Task: estimate the HSE06 result for a random alloy of (Lu₀.₃₅Sc₀.₆₅)₂Si₂O₇ in C2/m.
Answer: calculated band gap in the presence of spin-orbit coupling 6.41 eV, calculated direct gap Eg^dir 6.68 eV, calculated bandgap bowing coefficient b 1.29 eV and band gap bowing with SOC 1.42 eV

Q: What does HSE06 give for pyrite-type MgSe2 in Pa-3?
A: The average volume per atom is 22.5 Å³ per atom.